Computed values

Ca6CuAg3 [P21/m]
functional: DFT-r2SCAN
nearest-neighbour bond length d(Cu–Ag): 2.78 Å
Ag–Ag nearest-neighbor distance: 2.84 Å
nearest-neighbour bond length d(Ca–Cu): 2.99 Å
nearest-neighbour bond length d(Ca–Ag): 3.00 Å

C$_{15}$H$_{11}$FN$_{2}$O$_{3}$S [P$\bar{1}$]
functional: r2SCAN+rVV10
nearest-neighbour bond length d(O–S): 1.43 Å

Sc2Pt2Au [P4/mbm]
functional: DFT-r2SCAN
nearest-neighbour bond length d(Sc–Pt): 2.68 Å
nearest-neighbour bond length d(Pt–Au): 2.89 Å

VNbRa$_{2}$O$_{6}$ [I4/mmm]
functional: r2SCAN+U
nearest-neighbour bond length d(Nb–O): 2.01 Å
nearest-neighbour bond length d(V–O): 2.04 Å
nearest-neighbour bond length d(Ra–O): 2.88 Å

CdAgCsCl$_{4}$ [P2$_{1}$/m]
functional: r2SCAN+rVV10
nearest-neighbour bond length d(Cd–Cl): 2.42 Å
nearest-neighbour bond length d(Ag–Cl): 2.57 Å
nearest-neighbour bond length d(Cs–Cl): 3.37 Å

NASICON NTP
functional: DFT-r2SCAN
nearest-neighbour bond length d(P–O): 1.53 Å
nearest-neighbour bond length d(Ti–O): 1.91 Å
nearest-neighbour bond length d(Na–O): 2.43 Å

Pd$_{2}$TiZr [P2$_{1}$/m]
functional: DFT-r2SCAN
nearest-neighbour bond length d(Ti–Pd): 2.71 Å
nearest-neighbour bond length d(Zr–Pd): 2.80 Å

NpPO$_{4}$F [C2/m]
functional: DFT-r2SCAN
nearest-neighbour bond length d(P–O): 1.52 Å
nearest-neighbour bond length d(Np–O): 2.21 Å
nearest-neighbour bond length d(Np–F): 2.24 Å

NiTlS [P2$_{1}$/c]
functional: r2SCAN+rVV10
nearest-neighbour bond length d(Ni–S): 2.13 Å
nearest-neighbour bond length d(Tl–Ni): 2.73 Å

Ni$_{2}$CaGe [P6$_{3}$/mmc]
functional: DFT-r2SCAN
nearest-neighbour bond length d(Ni–Ge): 2.37 Å
nearest-neighbour bond length d(Ca–Ni): 2.81 Å

Hf3Ni2RhAl3 [P-62m]
functional: DFT-r2SCAN
nearest-neighbour bond length d(Rh–Al): 2.51 Å
nearest-neighbour bond length d(Ni–Al): 2.57 Å
nearest-neighbour bond length d(Hf–Ni): 2.72 Å

MoW$_{2}$Se$_{2}$S$_{4}$ [P$\bar{6}$m2]
functional: r2SCAN+rVV10
nearest-neighbour bond length d(W–S): 2.42 Å
nearest-neighbour bond length d(Mo–Se): 2.51 Å

Pt$_{4}$NiY$_{2}$Ge$_{3}$ [P$\bar{4}$m2]
functional: DFT-r2SCAN
nearest-neighbour bond length d(Pt–Ge): 2.38 Å
nearest-neighbour bond length d(Ni–Pt): 2.49 Å
nearest-neighbour bond length d(Y–Pt): 3.15 Å

Mn$_{3}$Co$_{2}$S$_{8}$ [C2/m]
functional: DFT-r2SCAN
nearest-neighbour bond length d(Co–S): 2.27 Å
nearest-neighbour bond length d(Mn–S): 2.32 Å

Ce$_{2}$CS [R$\bar{3}$m]
functional: DFT-r2SCAN
nearest-neighbour bond length d(Ce–C): 2.64 Å
nearest-neighbour bond length d(Ce–S): 2.92 Å

Al$_{6}$Zr$_{10}$O [P$\bar{3}$1m]
functional: DFT-r2SCAN
nearest-neighbour bond length d(Zr–O): 2.36 Å
Zr–Zr nearest-neighbor distance: 2.79 Å
nearest-neighbour bond length d(Zr–Al): 2.87 Å

TaCe$_{2}$NaO$_{6}$ [P2$_{1}$/c]
functional: r2SCAN+U
nearest-neighbour bond length d(Ta–O): 1.98 Å
nearest-neighbour bond length d(Na–O): 2.32 Å
nearest-neighbour bond length d(Ce–O): 2.33 Å

Be$_{4}$BaLi$_{2}$O$_{6}$ [P4/ncc]
functional: DFT-r2SCAN
nearest-neighbour bond length d(Be–O): 1.61 Å
nearest-neighbour bond length d(Li–O): 1.96 Å
nearest-neighbour bond length d(Ba–O): 2.77 Å

Sc$_{2}$MnSe$_{2}$S$_{2}$ [Cm]
functional: DFT-r2SCAN
nearest-neighbour bond length d(Mn–S): 2.51 Å
nearest-neighbour bond length d(Sc–S): 2.53 Å
nearest-neighbour bond length d(Sc–Se): 2.63 Å

Cu10Hg3Zn2Sn5S20 [C2]
functional: DFT-r2SCAN
nearest-neighbour bond length d(Cu–S): 2.29 Å
nearest-neighbour bond length d(Zn–S): 2.36 Å
nearest-neighbour bond length d(Sn–S): 2.44 Å
nearest-neighbour bond length d(Hg–S): 2.56 Å

SrGa2Ge [Pnma]
functional: DFT-r2SCAN
Ga–Ga nearest-neighbor distance: 2.54 Å
nearest-neighbour bond length d(Ga–Ge): 2.60 Å
nearest-neighbour bond length d(Sr–Ga): 3.20 Å

CrFe$_{4}$LiO$_{8}$ [C2/m]
functional: r2SCAN+U
nearest-neighbour bond length d(Fe–O): 1.86 Å
nearest-neighbour bond length d(Cr–O): 1.98 Å
nearest-neighbour bond length d(Li–O): 2.06 Å

Sn$_{3}$TeS$_{8}$ [R$\bar{3}$m]
functional: r2SCAN+rVV10
nearest-neighbour bond length d(Sn–S): 2.58 Å
nearest-neighbour bond length d(Te–S): 2.66 Å

Pt$_{5}$Ni$_{6}$W [Immm]
functional: DFT-r2SCAN
nearest-neighbour bond length d(Ni–Pt): 2.56 Å
nearest-neighbour bond length d(W–Ni): 2.59 Å

UCdKCl$_{6}$ [P$\bar{3}$1c]
functional: r2SCAN+U
nearest-neighbour bond length d(Cd–Cl): 2.65 Å
nearest-neighbour bond length d(U–Cl): 2.78 Å
nearest-neighbour bond length d(K–Cl): 3.16 Å

La3IrS2 [Immm]
functional: r2SCAN+rVV10
nearest-neighbour bond length d(La–Ir): 2.85 Å
nearest-neighbour bond length d(La–S): 2.98 Å

Al$_{4}$Ag$_{2}$Mg$_{3}$ [C2/m]
functional: DFT-r2SCAN
nearest-neighbour bond length d(Ag–Al): 2.64 Å
Al–Al nearest-neighbor distance: 2.68 Å
nearest-neighbour bond length d(Mg–Ag): 2.84 Å

ZrCuNS [R$\bar{3}$m]
functional: DFT-r2SCAN
nearest-neighbour bond length d(Zr–N): 2.15 Å
nearest-neighbour bond length d(Cu–S): 2.33 Å

CoCs$_{3}$O$_{4}$ [Pnma]
functional: r2SCAN+U
nearest-neighbour bond length d(Co–O): 1.73 Å
nearest-neighbour bond length d(Cs–O): 2.94 Å

Cr$_{2}$W$_{3}$V [P4/mmm]
functional: DFT-r2SCAN
nearest-neighbour bond length d(W–Cr): 2.61 Å
nearest-neighbour bond length d(V–W): 2.65 Å

Mn$_{5}$LiBr$_{12}$ [C2/m]
functional: r2SCAN+U+rVV10
nearest-neighbour bond length d(Mn–Br): 2.58 Å
nearest-neighbour bond length d(Li–Br): 2.67 Å

BeZnTe$_{2}$ [Pmc2$_{1}$]
functional: r2SCAN+rVV10
nearest-neighbour bond length d(Be–Te): 2.44 Å
nearest-neighbour bond length d(Zn–Te): 2.61 Å